- Th2Zn17-type Th2Co17: MACE-MPA-0 (machine-learned potential) unit cell volume (hexagonal axes, 57 atoms) 738.4 Å³, volume per atom 12.95 Å³
- Ga4N2PAs in R3m: HISS unit-cell volume (hexagonal axes, Z = 3) 379.8 Å³
- NbRh in P2/m, #10: DFT (r2SCAN) unit cell volume (Z = 3) 94.06 Å³, volume per atom 15.68 Å³
- B3AlN2P2 in P3m1, #156: GFN1-xTB (tight binding) cell volume (Z = 1) 84.28 Å³, volume per atom 10.53 Å³
- Hf2TiSe6 in R-3, #148: r²SCAN+D3(BJ) unit-cell volume (hexagonal axes) 648.7 Å³, number of atoms in the cell 27
- ZrTa2Ru6In3 in Cmmm: r²SCAN+SOC volume of the unit cell 391.0 Å³, number of atoms in the cell 24
- Hf3ZrO8 in I-42m: SevenNet-l3i5 (machine-learned potential) conventional cell volume 273.3 Å³, number of atoms in the cell 24
- CaLa2IrO6 in C2/m: DFT (r2SCAN) conventional cell volume (40 atoms) 587.2 Å³
- Al8Sb7N in F-43m, #216: r²SCAN+rVV10 unit cell volume 1664 Å³, number of atoms in the cell 64
- Mg5STe4 in I-4m2, #119: DFT (r2SCAN) conventional cell volume 624.0 Å³, number of formula units Z 2
- Ca2MgPAs in Cmc21, #36: DFT-PBEsol volume of the conventional unit cell (20 atoms) 478.9 Å³
- H2As2ZrO6 in P-3, #147: SevenNet-0+D3(BJ) (machine-learned potential) volume of the conventional unit cell (11 atoms) 149.0 Å³
- W4Se5Te3 in P3m1, #156: rev-vdW-DF2 conventional cell volume 268.0 Å³, number of formula units Z 1
- V2Ga4O9 in Pbam, #55: PBE+U unit cell volume (Z = 2) 394.2 Å³
- Mn2P2As3Br2Cl in Cm, #8: rev-vdW-DF2 unit cell volume (20 atoms) 442.1 Å³
- Rb2ZrWCl6 in P-3m1, #164: DFT-PBEsol cell volume (Z = 1) 252.7 Å³
- Cu6Al2CrTiO10 in Cm: r²SCAN+U unit cell volume (40 atoms) 431.2 Å³, volume per atom 10.78 Å³
- Cu2SiTe3 in Imm2, #44: DFT-PBEsol unit cell volume (12 atoms) 304.8 Å³, volume per atom 25.40 Å³
- PtPd6Hg in P4/mmm: PET-OMat-S (machine-learned potential) cell volume (Z = 1) 127.8 Å³, volume per atom 15.97 Å³
- Hg2Zn2Se2TeS in R3m, #160: DFT-PBE cell volume V (hexagonal axes) 663.8 Å³, number of formula units Z 3
- Au2S in Pn-3m, #224: DFT (r2SCAN) unit-cell volume 146.9 Å³, number of formula units Z 2
- orthorhombic Ag2SO4: hybrid DFT (HSE06) unit cell volume (56 atoms) 795.8 Å³
- K2Au3Te3 in P63/mcm, #193: DFT (r2SCAN) volume of the unit cell 564.0 Å³, number of atoms in the cell 16
- Al2Si4O10(O2) in P-1, #2: r²SCAN+rVV10 unit-cell volume 215.1 Å³, number of atoms in the cell 18